Calculations on the point defect C_N in Ca4In2N (I4_1/amd, no. 141) (1 in 4) with PBE+D3 yield a near-Fermi-level density of states (DOS, window half-width ≈ 0.4 eV) of 0.409 states/eV per atom.
With AM05, we obtain for the point defect Tl_Pb in SrPbNb2O6 (Fm-3m, no. 225) (1 in 4) a near-Fermi-level density of states (DOS, window half-width ≈ 0.4 eV) of 0.287 states/eV per atom.
With r2SCAN+SOC, we obtain for HfNb2VC4 (R3m, no. 160) a near-Fermi-level density of states (DOS, window half-width ≈ 0.4 eV) of 0.379 states/eV per atom.
Calculations on rock-salt scandium nitride with DFT-LDA yield a near-Fermi-level density of states (DOS, window half-width ≈ 0.4 eV) of 0.045 states/eV per atom, a G_Hill of 176.6 GPa, a VRH Young's modulus of 420.4 GPa, a C11 of 465.0 GPa, a C12 of 106.9 GPa and a C44 of 174.9 GPa.
Calculations on rock-salt scandium monoselenide (Fm-3m, no. 225) with vdW-DF-cx yield a near-Fermi-level density of states (DOS, window half-width ≈ 0.4 eV) of 0.580 states/eV per atom.
With LAK, we obtain for ZrAl (P4/mmm, no. 123) a near-Fermi-level density of states (DOS, window half-width ≈ 0.4 eV) of 0.653 states/eV per atom.
Calculations on Hf2Ir (I4/mcm, no. 140) with r2SCAN meta-GGA yield a near-Fermi-level density of states (DOS, window half-width ≈ 0.4 eV) of 0.840 states/eV per atom.
With DFT-LDA, we obtain for C36 NbCo2 (P63/mmc) (+2.4% uniaxial strain along [1-100]) a near-Fermi-level density of states (DOS, window half-width ≈ 0.4 eV) of 1.531 states/eV per atom.